Task: estimate the EAM (force field) result for PtPd [I41/amd].
Answer: cell volume per atom 15 Å^3/atom

Task: estimate the Boltzmann equation in the hybrid HSE06 result for orthorhombic Au2GeO3 [Cmc21, no. 36] (temperature: 300).
Answer: direction-averaged lattice thermal conductivity κ_lat at room temperature from the HSE06 phonon BTE 4.83 W/(m·K), HSE06 Boltzmann-transport lattice thermal conductivity κl along the poorest-conducting direction at room temperature 4.52 W/(m·K), κL,max/κL,min at room temperature (HSE06, BTE) 1.19, HSE06-BTE average phonon linewidth normalized by frequency at room temperature 2.32 % and coherence (tunnelling) conductivity normalised to total κL at room temperature (HSE06 + BTE) 2.90 %